Calculated properties

Q: What does r2SCAN+rVV10 give for AuAlTe [C2/m, monoclinic] (for T = 300 K) (remark: metallic, and in good metals electrons carry most of the heat; the lattice part leaves out scattering by electrons, so may be too high)?
A: The lattice heat conductivity is 4.5 W m-1 K-1, the lattice thermal conductivity κ_l in the absence of isotopic disorder is 4.6 W m-1 K-1, the lattice thermal conductivity κ_L for 100 nm grains is 3.0 W m-1 K-1, the lattice thermal diffusivity is 2.8 mm²/s, the ρc_v is 1.60 MJ/(m³ K) and the specific-heat-weighted anharmonic phonon linewidth in percent of frequency is 1.3.

Task: estimate the r2SCAN result for ZnPtF6 [P-31c, trigonal] (for T = 600 K).
Answer: lattice heat conductivity 2.7 W m-1 K-1, lattice thermal conductivity κ_l in the absence of isotopic disorder 2.7 W m-1 K-1, lattice thermal conductivity κ_L for 100 nm grains 2.3 W m-1 K-1, lattice thermal diffusivity 0.82 mm²/s, ρc_v 3.23 MJ/(m³ K) and specific-heat-weighted anharmonic phonon linewidth in percent of frequency 5.9

Task: estimate the r2SCAN+rVV10 result for Ba2SnSe2S2 [P2_1/m, monoclinic] (for T = 300 K).
Answer: lattice heat conductivity 0.71 W m-1 K-1, lattice thermal conductivity κ_l in the absence of isotopic disorder 0.71 W m-1 K-1, lattice thermal conductivity κ_L for 100 nm grains 0.58 W m-1 K-1, lattice thermal diffusivity 0.55 mm²/s, ρc_v 1.28 MJ/(m³ K) and specific-heat-weighted anharmonic phonon linewidth in percent of frequency 4.9

Task: estimate the r2SCAN+rVV10 result for RbNaS [P4/nmm, tetragonal] (for T = 300 K).
Answer: phononic part of the thermal conductivity for heat flow along the crystallographic a axis 2.2 W m-1 K-1, b-direction phonon thermal conductivity k_ph 2.2 W m-1 K-1 and κ_lat (c axis) 1.6 W m-1 K-1

Q: What does r2SCAN+rVV10 give for AgGaTe2 [P-4m2] (at 300 K)?
A: The lattice heat conductivity is 2.2 W m-1 K-1, the lattice thermal conductivity κ_l in the absence of isotopic disorder is 2.2 W m-1 K-1, the lattice thermal conductivity κ_L for 100 nm grains is 1.6 W m-1 K-1, the lattice thermal diffusivity is 1.7 mm²/s, the ρc_v is 1.33 MJ/(m³ K) and the specific-heat-weighted anharmonic phonon linewidth in percent of frequency is 3.7.
When AgGaTe2 (chalcopyrite, I-42d) is measured, the thermal conductivity is 1 W/(m K) (300 K).

Task: estimate the r2SCAN result for Sr2LaNbN4 [Pmn2_1, orthorhombic] (for T = 300 K).
Answer: lattice heat conductivity 7.0 W m-1 K-1, lattice thermal conductivity κ_l in the absence of isotopic disorder 7.0 W m-1 K-1, lattice thermal conductivity κ_L for 100 nm grains 4.3 W m-1 K-1, lattice thermal diffusivity 4.0 mm²/s, ρc_v 1.73 MJ/(m³ K) and specific-heat-weighted anharmonic phonon linewidth in percent of frequency 1.9

Task: estimate the r2SCAN+U result for Cr(PO4)F [C2/c] (at 300 K).
Answer: phononic part of the thermal conductivity for heat flow along the crystallographic a axis 6.7 W m-1 K-1, b-direction phonon thermal conductivity k_ph 6.4 W m-1 K-1 and κ_lat (c axis) 7.9 W m-1 K-1

Q: What does r2SCAN give for K3LiSi4 [Pnma, orthorhombic] (for T = 300 K)?
A: The lattice heat conductivity is 0.57 W m-1 K-1, the lattice thermal conductivity κ_l in the absence of isotopic disorder is 0.58 W m-1 K-1, the lattice thermal conductivity κ_L for 100 nm grains is 0.52 W m-1 K-1, the lattice thermal diffusivity is 0.43 mm²/s, the ρc_v is 1.32 MJ/(m³ K) and the specific-heat-weighted anharmonic phonon linewidth in percent of frequency is 4.9.

Task: estimate the r2SCAN result for monazite-type calcium selenate [P2_1/c, monoclinic] (for T = 300 K).
Answer: lattice heat conductivity 1.7 W m-1 K-1, lattice thermal conductivity κ_l in the absence of isotopic disorder 1.7 W m-1 K-1, lattice thermal conductivity κ_L for 100 nm grains 1.5 W m-1 K-1, lattice thermal diffusivity 0.71 mm²/s, ρc_v 2.34 MJ/(m³ K) and specific-heat-weighted anharmonic phonon linewidth in percent of frequency 3.7

Q: What does r2SCAN+U give for ZnNi4O5 [C2/m, monoclinic] (for T = 600 K)?
A: The lattice heat conductivity is 8.7 W m-1 K-1, the lattice thermal conductivity κ_l in the absence of isotopic disorder is 8.7 W m-1 K-1, the lattice thermal conductivity κ_L for 100 nm grains is 5.7 W m-1 K-1, the lattice thermal diffusivity is 2.0 mm²/s, the ρc_v is 4.24 MJ/(m³ K) and the specific-heat-weighted anharmonic phonon linewidth in percent of frequency is 5.2.

Q: What does r2SCAN give for silver tellurate (Ag2TeO4) [C2/m, monoclinic] (for T = 600 K)?
A: The lattice heat conductivity is 2.3 W m-1 K-1, the lattice thermal conductivity κ_l in the absence of isotopic disorder is 2.3 W m-1 K-1, the lattice thermal conductivity κ_L for 100 nm grains is 2.1 W m-1 K-1, the lattice thermal diffusivity is 0.79 mm²/s, the ρc_v is 2.89 MJ/(m³ K) and the specific-heat-weighted anharmonic phonon linewidth in percent of frequency is 6.6.

Q: What does r2SCAN give for sodium trititanate (Na2Ti3O7) [P2_1/m, monoclinic] (for T = 300 K)?
A: The phononic part of the thermal conductivity for heat flow along the crystallographic a axis is 1.4 W m-1 K-1, the b-direction phonon thermal conductivity k_ph is 2.7 W m-1 K-1 and the κ_lat (c axis) is 2.0 W m-1 K-1.

Q: What does r2SCAN give for palladium sulfate (PdSO4) [P4_2/m, tetragonal] (for T = 600 K)?
A: The phononic part of the thermal conductivity for heat flow along the crystallographic a axis is 6.0 W m-1 K-1, the b-direction phonon thermal conductivity k_ph is 6.0 W m-1 K-1 and the κ_lat (c axis) is 6.8 W m-1 K-1.

Task: estimate the r2SCAN+U result for Ba4Mn3O7(BO3) [Amm2, orthorhombic] (for T = 300 K).
Answer: lattice heat conductivity 1.7 W m-1 K-1, lattice thermal conductivity κ_l in the absence of isotopic disorder 1.7 W m-1 K-1, lattice thermal conductivity κ_L for 100 nm grains 1.6 W m-1 K-1, lattice thermal diffusivity 0.72 mm²/s, ρc_v 2.35 MJ/(m³ K) and specific-heat-weighted anharmonic phonon linewidth in percent of frequency 7.5

Q: What does r2SCAN+rVV10 give for AlGeTe [R-3m, rhombohedral] (for T = 600 K)?
A: The phononic part of the thermal conductivity for heat flow along the crystallographic a axis is 12 W m-1 K-1, the b-direction phonon thermal conductivity k_ph is 12 W m-1 K-1 and the κ_lat (c axis) is 0.89 W m-1 K-1.

Q: What does r2SCAN give for SnIrSe [P21/c] (at 600 K)?
A: The phononic part of the thermal conductivity for heat flow along the crystallographic a axis is 6.9 W m-1 K-1, the b-direction phonon thermal conductivity k_ph is 6.8 W m-1 K-1 and the κ_lat (c axis) is 6.8 W m-1 K-1.

Q: What does r2SCAN give for ScGeNbO6 [P4_2nm, tetragonal] (for T = 600 K)?
A: The phononic part of the thermal conductivity for heat flow along the crystallographic a axis is 4.9 W m-1 K-1, the b-direction phonon thermal conductivity k_ph is 4.9 W m-1 K-1 and the κ_lat (c axis) is 4.6 W m-1 K-1.

Task: estimate the r2SCAN+U result for Mg2VF6 [P42/mnm] (at 600 K).
Answer: phononic part of the thermal conductivity for heat flow along the crystallographic a axis 5.9 W m-1 K-1, b-direction phonon thermal conductivity k_ph 5.9 W m-1 K-1 and κ_lat (c axis) 8.2 W m-1 K-1

Task: estimate the r2SCAN+U result for CoV3O8 [P1, triclinic] (for T = 300 K).
Answer: phononic part of the thermal conductivity for heat flow along the crystallographic a axis 4.6 W m-1 K-1, b-direction phonon thermal conductivity k_ph 3.6 W m-1 K-1 and κ_lat (c axis) 3.4 W m-1 K-1

Task: estimate the r2SCAN+U result for MgMn3O7 [R-3, rhombohedral] (for T = 600 K).
Answer: lattice heat conductivity 15 W m-1 K-1, lattice thermal conductivity κ_l in the absence of isotopic disorder 15 W m-1 K-1, lattice thermal conductivity κ_L for 100 nm grains 9.5 W m-1 K-1, lattice thermal diffusivity 4.4 mm²/s, ρc_v 3.45 MJ/(m³ K) and specific-heat-weighted anharmonic phonon linewidth in percent of frequency 1.5

Q: What does r2SCAN give for CsAlF4·2H2O [C2/c, monoclinic] (for T = 300 K)?
A: The phononic part of the thermal conductivity for heat flow along the crystallographic a axis is 1.3 W m-1 K-1, the b-direction phonon thermal conductivity k_ph is 0.81 W m-1 K-1 and the κ_lat (c axis) is 1.2 W m-1 K-1.

Q: What does r2SCAN+rVV10 give for I-copper tungsten sulfide (for T = 600 K)?
A: The phononic part of the thermal conductivity for heat flow along the crystallographic a axis is 4.4 W m-1 K-1, the b-direction phonon thermal conductivity k_ph is 4.4 W m-1 K-1 and the κ_lat (c axis) is 0.80 W m-1 K-1.

Q: What does r2SCAN+rVV10 give for BaSrMgSbAs [Cmc2_1, orthorhombic] (for T = 600 K)?
A: The phononic part of the thermal conductivity for heat flow along the crystallographic a axis is 1.4 W m-1 K-1, the b-direction phonon thermal conductivity k_ph is 0.73 W m-1 K-1 and the κ_lat (c axis) is 1.1 W m-1 K-1.

Task: estimate the r2SCAN result for β-MoO3 [P21/c] (at 600 K).
Answer: lattice heat conductivity 3.1 W m-1 K-1, lattice thermal conductivity κ_l in the absence of isotopic disorder 3.1 W m-1 K-1, lattice thermal conductivity κ_L for 100 nm grains 2.9 W m-1 K-1, lattice thermal diffusivity 1.1 mm²/s, ρc_v 2.74 MJ/(m³ K) and specific-heat-weighted anharmonic phonon linewidth in percent of frequency 5.3

Task: estimate the r2SCAN result for samarium oxysulfide (Sm2O2S) [P-3m1, trigonal] (for T = 300 K).
Answer: phononic part of the thermal conductivity for heat flow along the crystallographic a axis 16 W m-1 K-1, b-direction phonon thermal conductivity k_ph 16 W m-1 K-1 and κ_lat (c axis) 11 W m-1 K-1

Task: estimate the r2SCAN+rVV10 result for HgGa4Sb4Te [R3m, rhombohedral] (for T = 600 K).
Answer: lattice heat conductivity 1.4 W m-1 K-1, lattice thermal conductivity κ_l in the absence of isotopic disorder 1.4 W m-1 K-1, lattice thermal conductivity κ_L for 100 nm grains 1.2 W m-1 K-1, lattice thermal diffusivity 0.98 mm²/s, ρc_v 1.39 MJ/(m³ K) and specific-heat-weighted anharmonic phonon linewidth in percent of frequency 7.1

Q: What does r2SCAN give for AgAlSeS [Cc] (at 300 K)?
A: The lattice heat conductivity is 0.84 W m-1 K-1, the lattice thermal conductivity κ_l in the absence of isotopic disorder is 0.84 W m-1 K-1, the lattice thermal conductivity κ_L for 100 nm grains is 0.68 W m-1 K-1, the lattice thermal diffusivity is 0.51 mm²/s, the ρc_v is 1.64 MJ/(m³ K) and the specific-heat-weighted anharmonic phonon linewidth in percent of frequency is 4.5.

Task: estimate the r2SCAN result for Sc4SeS5 [C2/m] (at 600 K).
Answer: phononic part of the thermal conductivity for heat flow along the crystallographic a axis 2.4 W m-1 K-1, b-direction phonon thermal conductivity k_ph 4.0 W m-1 K-1 and κ_lat (c axis) 1.6 W m-1 K-1

Task: estimate the r2SCAN result for lanthanum oxyhydride (LaHO) [P4/nmm, tetragonal] (for T = 300 K).
Answer: lattice heat conductivity 12 W m-1 K-1, lattice thermal conductivity κ_l in the absence of isotopic disorder 12 W m-1 K-1, lattice thermal conductivity κ_L for 100 nm grains 5.7 W m-1 K-1, lattice thermal diffusivity 6.7 mm²/s, ρc_v 1.83 MJ/(m³ K) and specific-heat-weighted anharmonic phonon linewidth in percent of frequency 2.0

Q: What does r2SCAN+rVV10 give for Sb2AsSe2 [C2/m, monoclinic] (for T = 300 K)?
A: The lattice heat conductivity is 1.8 W m-1 K-1, the lattice thermal conductivity κ_l in the absence of isotopic disorder is 1.9 W m-1 K-1, the lattice thermal conductivity κ_L for 100 nm grains is 1.4 W m-1 K-1, the lattice thermal diffusivity is 1.2 mm²/s, the ρc_v is 1.50 MJ/(m³ K) and the specific-heat-weighted anharmonic phonon linewidth in percent of frequency is 3.2.

Task: estimate the r2SCAN result for Ho2SiO4Se [Pbcm, orthorhombic] (for T = 600 K).
Answer: phononic part of the thermal conductivity for heat flow along the crystallographic a axis 1.4 W m-1 K-1, b-direction phonon thermal conductivity k_ph 2.2 W m-1 K-1 and κ_lat (c axis) 1.3 W m-1 K-1

Q: What does r2SCAN+rVV10 give for BaP3 [C2/m, monoclinic] (for T = 600 K)?
A: The lattice heat conductivity is 1.4 W m-1 K-1, the lattice thermal conductivity κ_l in the absence of isotopic disorder is 1.4 W m-1 K-1, the lattice thermal conductivity κ_L for 100 nm grains is 1.1 W m-1 K-1, the lattice thermal diffusivity is 0.85 mm²/s, the ρc_v is 1.63 MJ/(m³ K) and the specific-heat-weighted anharmonic phonon linewidth in percent of frequency is 3.7.